Within DFT-r2SCAN, Al12Cu7La2 (P-3) is found to have a unscreened plasma energy of free electrons of 4.05 eV, a least unscreened plasma energy over polarisations of 3.35 eV, a lowest plasmon of 14.51 eV, a plasmonic quality −ε1/ε2 at 633 nm of 0.24, a sunlight absorbed by an opaque piece of 33 % and a daylight through a 10 nm film of 15 %.